Simulation summary

crystal, symmetry, functional, result
TiV2, I4/mmm, r²SCAN, bulk resistivity times mean free path along the axis where the product is largest 14.7 ×10⁻¹⁶ Ω m²
Au3InSn, P21/m, r²SCAN, bulk resistivity times mean free path along the axis where the product is largest 13.0 ×10⁻¹⁶ Ω m²
Mg2Pt3Si2, R3m, r²SCAN, bulk resistivity times mean free path along the axis where the product is largest 13.3 ×10⁻¹⁶ Ω m²
Al3Mg2Ni2, C2/m, r²SCAN, bulk resistivity times mean free path along the axis where the product is largest 24.1 ×10⁻¹⁶ Ω m²
Rh2PtGa2, P-3m1, r²SCAN, bulk resistivity times mean free path along the axis where the product is largest 11.4 ×10⁻¹⁶ Ω m²
Au7Ca2, Cmcm, r²SCAN, bulk resistivity times mean free path along the axis where the product is largest 20.6 ×10⁻¹⁶ Ω m²
Cu2GeLa2Si, P-6m2, r²SCAN, bulk resistivity times mean free path along the axis where the product is largest 108 ×10⁻¹⁶ Ω m²
GaGeSc, Cmmm, r²SCAN, bulk resistivity times mean free path along the axis where the product is largest 13.6 ×10⁻¹⁶ Ω m²
Pd13S2, P-1, r²SCAN, bulk resistivity times mean free path along the axis where the product is largest 22.8 ×10⁻¹⁶ Ω m²
Al3BaCo2, Cmcm, r²SCAN, bulk resistivity times mean free path along the axis where the product is largest 35.8 ×10⁻¹⁶ Ω m²
C3In2N3Ti8, P-3m1, r²SCAN, bulk resistivity times mean free path along the axis where the product is largest 59.3 ×10⁻¹⁶ Ω m²
Al3Pt4SnSr2, P-4m2, r²SCAN, bulk resistivity times mean free path along the axis where the product is largest 33.1 ×10⁻¹⁶ Ω m²
Co3Ni2Pd2, C2/m, r²SCAN, bulk resistivity times mean free path along the axis where the product is largest 10.7 ×10⁻¹⁶ Ω m²; transport spin polarization Pt 60 %
B2LaPt6, P6/mmm, r²SCAN, bulk resistivity times mean free path along the axis where the product is largest 16.0 ×10⁻¹⁶ Ω m²
Ag8InZn2, C2/m, r²SCAN, bulk resistivity times mean free path along the axis where the product is largest 11.7 ×10⁻¹⁶ Ω m²
La3Rh4In7, C2/m, r²SCAN, bulk resistivity times mean free path along the axis where the product is largest 47.8 ×10⁻¹⁶ Ω m²
CCo4Mn2Sn2, I4/mmm, r²SCAN, bulk resistivity times mean free path along the axis where the product is largest 23.9 ×10⁻¹⁶ Ω m²
Ag8Au4Bi, Pmm2, r²SCAN, bulk resistivity times mean free path along the axis where the product is largest 23.3 ×10⁻¹⁶ Ω m²
Li7Pb2, P-3m1, r²SCAN, bulk resistivity times mean free path along the axis where the product is largest 43.5 ×10⁻¹⁶ Ω m²
Ga4In9Mg11, Cmmm, r²SCAN, bulk resistivity times mean free path along the axis where the product is largest 16.7 ×10⁻¹⁶ Ω m²
NbTe4Zr, P2/m, r2SCAN+rVV10, bulk resistivity times mean free path along the axis where the product is largest 72.6 ×10⁻¹⁶ Ω m²; transport spin polarization Pt 0.0 %
Ir4La2Sb3Sn, P-4m2, r²SCAN, bulk resistivity times mean free path along the axis where the product is largest 25.6 ×10⁻¹⁶ Ω m²
GeHfTe, P4/nmm, r²SCAN, bulk resistivity times mean free path along the axis where the product is largest 244 ×10⁻¹⁶ Ω m²
EuNi2Sb2, I4/mmm, r²SCAN, bulk resistivity times mean free path along the axis where the product is largest 15.8 ×10⁻¹⁶ Ω m²
AlCa2Ge4Pt3, P-4m2, r²SCAN, bulk resistivity times mean free path along the axis where the product is largest 21.7 ×10⁻¹⁶ Ω m²
CaAuZn4, Cmcm, r²SCAN, bulk resistivity times mean free path along the axis where the product is largest 12.6 ×10⁻¹⁶ Ω m²
LaRuGeN, P4/nmm, r²SCAN, bulk resistivity times mean free path along the axis where the product is largest 62.4 ×10⁻¹⁶ Ω m²
C2Nb2V, C2/m, r²SCAN, bulk resistivity times mean free path along the axis where the product is largest 17.4 ×10⁻¹⁶ Ω m²
Ca3ZnIn2, Cmmm, r²SCAN, bulk resistivity times mean free path along the axis where the product is largest 12.8 ×10⁻¹⁶ Ω m²
Sc5MoN6, C2/m, r²SCAN, bulk resistivity times mean free path along the axis where the product is largest 140 ×10⁻¹⁶ Ω m²
RuSc, Imma, r²SCAN, bulk resistivity times mean free path along the axis where the product is largest 15.7 ×10⁻¹⁶ Ω m²
Ge2In6Pd, P-62m, r²SCAN, bulk resistivity times mean free path along the axis where the product is largest 13.1 ×10⁻¹⁶ Ω m²